First-principles data

compound & space group & theory & result \\
\hline
Tl2CdMnF6 & Fm-3m & r2SCAN+U & volume of the unit cell (Z = 4) 646.4 Å³ \\
PbZn$_{5}$S$_{4}$Te$_{2}$ & Cm, No. 8 & DFT-HSE06 & volume of the unit cell (24 atoms) 596.9 Å³; volume per atom 24.87 Å³ \\